DFT results

## ordered Si₁.₅Ge₀.₅C (C222, #21)
PBEsol results
calculated bandgap energy: 0.00 eV

## Pt₈Sb (I4/mmm, #139), neutral antimony antisite on the platinum site (Sb_Pt) (next to 11 Pt and 1 Sb), 27-atom cell
r2SCAN results
average outward movement of the atoms coordinating the defect site: 0.005 angstrom
largest host-atom relaxation distance: 0.156 angstrom

## YSAt (P2₁/m, #11)
r2SCAN results
softest optical mode frequency at q = 0 (negative if unstable): 41.70 1/cm
⟨ε∞⟩: 4.462
direction-averaged n(0): 2.112

## CaS₃O₁₀ (P2₁/c, #14), holes
HSE06 + spin-orbit coupling results
remark: The holes are so heavy that they may hop rather than move in bands, which the calculation assumes
S (600 K, doping 1e+18 cm⁻³): 756 uV/K
S (600 K, doping 1e+19 cm⁻³): 557 uV/K
S (600 K, doping 1e+20 cm⁻³): 359 uV/K
S (600 K, doping 1e+21 cm⁻³): 157 uV/K

## ordered Mg₀.₂Zn₀.₈O (P3m1, #156), at 300 K
r2SCAN results
phonon thermal conductivity (κph): 30 W/mK
κ_lat without phonon-isotope scattering: 33 W/mK
lattice contribution to the thermal conductivity with 100 nm grains: 16 W/mK
lattice thermal diffusivity: 11 mm²/s
volumetric heat capacity at constant volume: 2.76 MJ/(m³ K)
specific-heat-weighted anharmonic phonon linewidth in percent of frequency: 0.83

## a-Si₀.₅₄La₀.₄B₀.₀₆O₀.₉₇₉N₀.₅₂₇
r2SCAN+rVV10 results
remark: a learned potential made the glass
longitudinal wave velocity: 5.42 km/s
transverse sound speed cT: 2.79 km/s

## V2O5 (P4/nmm)
r2SCAN+U results
mass density: 3.32 g/cm³
energy relative to competing phases: -58 meV atom⁻¹
measured: V2O5 (rhombic, Pmmn): density 3.357 g/cm³ (291 K)

## La₃Y₂Bi₃ (P6₃/mcm, #193)
r2SCAN+rVV10 results
Bi 6s orbital occupancy per atom: 1.6
bismuth 6s band centre (filled states only, Fermi level at zero): -11.15 eV
Bi 6p orbital occupancy per atom: 3.6
bismuth 6p band centre (filled states only, Fermi level at zero): -2.80 eV

## BiSbIn6S12 (Pm)
r2SCAN results
CBM effective mass: 0.48 mₑ

## Th₃Au₄ (R-3, #148)
r2SCAN results
density of states at the Fermi energy: 0.89 per eV per atom

## Eu₈In₃ (P-1, #2)
r2SCAN results
Fermi-level DOS projected onto Eu 5d orbitals (per eV per Eu atom): 0.42
Fermi-level DOS projected onto Eu 4f orbitals (per eV per Eu atom): 0.30
Fermi-level DOS projected onto In 5s orbitals (per eV per In atom): 0.012
Fermi-level DOS projected onto In 5p orbitals (per eV per In atom): 0.46

## Y₄Cu₃Au (Pmm2, #25)
r2SCAN results
shear elastic modulus: 16.0 GPa
tensile modulus: 44.8 GPa
Poisson's coefficient ν: 0.40
mass density: 6.95 g/cm³
bulk modulus B: 74.6 GPa
universal anisotropy index (5G_V/GR + KV/KR − 6): 4.6